DFT results

DFT (r2SCAN) gives CoRh$_2$Te$_4$ (C2/m) a volume of the unit cell (Z = 2) of 308.4 Å³ and a volume per atom of 22.03 Å³.
DFT (PBEsol) predicts that V$_4$Rh$_4$Ga$_2$BiSb (I$\bar{4}$) has a volume of the unit cell (Z = 2) of 410.7 Å³.
DFT (r2SCAN) gives ScCl (R-3m) a volume of the conventional unit cell (hexagonal axes) of 286.1 Å³ and a number of formula units Z of 6.
PET-OMat-S+D3(BJ) (machine-learned potential) gives oxygen (O) (P4$_2$/mnm) a cell volume V of 78.24 Å³ and a number of atoms in the cell of 4.
vdW-DF2 predicts that AgTlS (P4/nmm) has a unit cell volume (Z = 2) of 163.0 Å³.
DFT (PBEsol) predicts that Cu$_2$CdSnSeSTe$_2$ (Cm) has a unit cell volume of 411.3 Å³ and a number of formula units Z of 2.
hybrid DFT (HSE06) predicts that Ca$_3$AlO (Pm$\bar{3}$m) has a conventional cell volume of 113.2 Å³ and a number of formula units Z of 1.
PET-MAD-S 1.6 (machine-learned potential) predicts that rocksalt lead selenide has a conventional cell volume of 236.7 Å³, a number of formula units Z of 4 and a volume per atom of 29.59 Å³.
DFT (PBE) gives Ta$_3$Mg (Pm$\bar{3}$n) a conventional cell volume of 147.9 Å³ and a number of atoms in the cell of 8.
PET-OMAD-S (machine-learned potential) gives Mg$_5$ZnO$_6$ (P31m) a conventional cell volume of 142.8 Å³, a number of formula units Z of 1 and a volume per atom of 11.90 Å³.
DFT (r2SCAN) predicts that Sc3HfC2 (R-3m) has a unit cell volume (hexagonal axes) of 1847 Å³ and a number of formula units Z of 18.
DFT (r2SCAN) predicts that HfNbMn$_3$Ge (P6$_3$mc) has a volume of the conventional unit cell of 182.0 Å³ and a number of formula units Z of 2.
PET-OMat-S (machine-learned potential) predicts that 1T-PdSe2 (P-3m1) has a unit-cell volume of 62.21 Å³, a number of atoms in the cell of 3 and a volume per atom of 20.74 Å³.
PET-OMat-S (machine-learned potential) predicts that Ga$_3$AlAs$_4$ (Amm2) has a conventional cell volume of 380.0 Å³ and a number of formula units Z of 2.
MACE-MPA-0 (machine-learned potential) gives InB$_4$As$_2$P$_3$ (R3m) (remark: doubtful: it relaxed to a cell whose proportions differ from the given one's by over 8%) a unit cell volume (hexagonal axes, Z = 3) of 442.8 Å³ and a volume per atom of 14.76 Å³.
DFT (PBEsol) gives NiAs-type titanium monoantimonide a conventional cell volume (Z = 2) of 85.20 Å³.
hybrid DFT (HSE06) gives NaH (Fm-3m) a unit cell volume (Z = 4) of 111.4 Å³.
rSCAN predicts that MnBiO$_4$ (Cmcm) has a volume of the conventional unit cell (24 atoms) of 278.0 Å³.
DFT (LDA) gives CdHg$_3$Te$_4$ (Pm$\bar{3}$m) a unit cell volume of 211.3 Å³, a number of formula units Z of 1 and a volume per atom of 26.41 Å³.
MACE-MPA-0 (machine-learned potential) gives FeCo4Pt6Cu (Pmm2) a cell volume (Z = 1) of 164.2 Å³ and a volume per atom of 13.69 Å³.
hybrid DFT (HSE06) predicts that BeZnTeSe (Cc) has a cell volume V (Z = 4) of 360.4 Å³ and a volume per atom of 22.52 Å³.
DFT (r2SCAN) gives SrCaCrNbO6 (Pc) a volume of the conventional unit cell (20 atoms) of 237.2 Å³.
r2SCAN+U gives CaTi$_4$O$_8$ (P$\bar{1}$) a unit cell volume (13 atoms) of 173.0 Å³.
hybrid DFT (HSE06) gives CdHg3Se4 (I-42m) a volume of the conventional unit cell of 470.6 Å³ and a number of formula units Z of 2.